Simulation summary

According to PBEsol+DMFT, TiPrGe in P4/nmm (+0.8% biaxial strain in the (100) plane) has an electronic heat capacity coefficient γ of 12.534 mJ/(mol K²).